Computed values

We ran DD-RSH-CAM on hydrogen in an interstitial position (H_i) in tetragonal MgCd4Te5 (space group I-4m2, No. 119) and found that its (+/-) transition level above the valence band is 1.62 eV and its (+/-) transition level below the conduction band is 0.69 eV. When orthorhombic CaMg14ZnO16 (space group Pmmm, No. 47) is calculated with r²SCAN with spin–orbit coupling, the hole-band spin splitting is 0.00 meV, the valence-band spin-splitting coefficient α is 0.00 eV Å, the conduction-band spin splitting Δc is 0.00 meV and the conduction-band spin-splitting coefficient α is 0.00 eV Å. When trigonal Ba3CeFe2O8 (space group P-3m1, No. 164) is calculated with r²SCAN+U, the E above hull is 67 meV per atom and the mass density is 5.54 g/cc. We ran PET-OMat-S (machine-learned potential) on trigonal FeCu3Si6N6 (space group P-31m, No. 162) and found that its enthalpy of formation is 0.6 eV atom⁻¹. We ran r²SCAN with spin–orbit coupling on orthorhombic CuPtPS2 (space group Cmc21, No. 36) and found that its hole-band spin splitting is 0.00 meV, its valence-band spin-splitting coefficient α is 0.14 eV Å and its conduction-band spin splitting Δc is 82 meV. We ran r2SCAN on monoclinic La4Sn5Ge2 (space group P2/m, No. 10) and found that its interband ε2 at 3 eV is 13 and its interband ε2 at 5 eV is 7.7. We ran r²SCAN with hybrid band edges on amorphous Ti0.8La0.2O1.9 on monolayer MoS2 (remark: a learned potential made the glass; this method failed its lab check) and found that its conduction band discontinuity ΔEc (positive if higher in Ti0.8La0.2O1.9) is 1.113 eV and its valence band discontinuity ΔEv (positive if higher in MoS2) is 1.63 eV. We ran r2SCAN on Mg2Pt5Sn (space group Pbam) and found that its electronic density of states at the Fermi level N(EF) is 0.13 per eV per atom. When orthorhombic La2SiO4Te (space group Pbcm, No. 57) is calculated with HSE06, the computed minimum direct band gap is 3.12 eV, the computed E_gap with SO coupling is 3.04 eV and the computed direct gap Eg,dir with spin-orbit coupling included is 3.04 eV. When monoclinic Mn2Pd8Bi (space group C2/m, No. 12) is calculated with r2SCAN, the enthalpy of formation is -0.3 eV atom⁻¹. We ran r²SCAN+rVV10 on orthorhombic RbKTe (space group Pnma, No. 62) and found that its principal EFG component Vzz at the Rb site is 2.43 ×10²¹ V/m², its electric field gradient asymmetry η at the rubidium nucleus is 0.15, its magnitude of the Rb quadrupole coupling constant is 7.85 MHz, its highest pure quadrupole resonance frequency of rubidium is 3.94 MHz, its principal EFG component Vzz at the K site is -0.89 ×10²¹ V/m² and its electric field gradient asymmetry η at the potassium nucleus is 0.63. When monoclinic Tl2SrF8 (space group C2/m, No. 12) is calculated with r2SCAN, the band gap Eg neglecting spin-orbit coupling (r2SCAN) is 2.96 eV. We ran r2SCAN on tetragonal Ta14Ni (space group P42/mnm, No. 136) and found that its principal EFG component Vzz at the Ni site is -1.90 ×10²¹ V/m², its electric field gradient asymmetry η at the nickel nucleus is 0.91, its magnitude of the Ni quadrupole coupling constant is 7.44 MHz and its highest pure quadrupole resonance frequency of nickel is 4.20 MHz. When wurtzite beryllia is calculated with HSE06, the computed width of the largest electronic gap close to EF is 9.625 eV and the computed ε(lowest unoccupied) − ε(highest occupied) is 9.625 eV. Experiment gives BeO (P63mc) a band gap of 10.59 eV (wurtzite). When monoclinic Ca3Ag2Si4 (space group C2/m, No. 12) is calculated with r2SCAN, the electronic density of states at the Fermi level N(EF) is 0.38 per eV per atom. When monoclinic Y3IrC4 (space group C2/m, No. 12) is calculated with r2SCAN, the Y-4d N(EF) per eV per Y atom is 0.38, the Ir-5d N(EF) per eV per Ir atom is 0.13 and the C-2p N(EF) per eV per C atom is 0.11. We ran r²SCAN+rVV10 on amorphous Si oxynitride with 38% N (remark: a learned potential made the glass; the cells have voids) and found that its ρ is 2.68 g/cc. When triclinic CuTaPS5 (space group P-1, No. 2) is calculated with r²SCAN+rVV10, the average electron effective mass is 1.40 m₀. When a substitutional cadmium dopant (Cd_S) (site 1 of 2) in trigonal sulphur (S) (space group P3221, No. 154) (Cd doping level: 5.56%) is calculated with DSH, the computed width of the largest electronic gap close to EF is 2.631 eV and the computed ε(lowest unoccupied) − ε(highest occupied) is 2.631 eV. In the lab, undoped S (Fddd) shows a band gap of 2.6 eV (300 K). We ran r²SCAN+rVV10 on monoclinic Sb3Se4 (space group C2/m, No. 12) and found that its stiffness matrix element C44 is 8.9 GPa, its stiffness matrix element C55 is 13.4 GPa, its stiffness matrix element C66 is 4.2 GPa, its stiffness matrix element C15 is -4.2 GPa, its stiffness matrix element C25 is -3.2 GPa and its stiffness matrix element C35 is -2.6 GPa. When Cs2CdMnCl6 (space group Fm-3m) is calculated with r²SCAN+U+rVV10, the E(VB) − E(VB−1) in the spin channel of the valence-band maximum is 0.49 eV. When conduction electrons in monoclinic Sr2SnSbP (space group P21/m, No. 11) is calculated with r²SCAN with spin–orbit coupling (remark: The undoped crystal's own electrons and holes change the coefficient by 10 μV/K or more up to 10¹⁸ per cm³ at 900 K, and the second set's often at heavier doping and lower temperature too. Those values hang on the gap, and on giving electrons and holes the same relaxation time. r2SCAN usually makes a gap too narrow. HSE06 gives these bands a gap of 0.83 eV), the maximum PF/τ at 300 K with a Seebeck coefficient of at least 100 μV/K in magnitude is 3.1 ×10¹⁰ W/(m K² s) and the maximum PF/τ at 600 K with a Seebeck coefficient of at least 100 μV/K in magnitude is 11 ×10¹⁰ W/(m K² s). When hexagonal InGaO3(0001) on cubic MgAl2O4(111) is calculated with r²SCAN+rVV10 with HSE06 band edges, the valence band discontinuity ΔEv (positive if higher in InGaO3) is -1.68 eV and the conduction band discontinuity ΔEc (positive if higher in InGaO3) is -5.66 eV. When a dilute Cu dopant in trigonal ZrTi2C3 (space group P-3m1, No. 164) is calculated with r2SCAN, the enthalpy of solution of Cu is 1.65 eV, the solution energy of Cu at the solubility limit is 1.65 eV, the V(cell with one Cu solute) − V(pristine cell) is 10.1 Å3 and the change in heat of solution ΔH_sol on going from the elemental reference to saturation is 0.00 eV.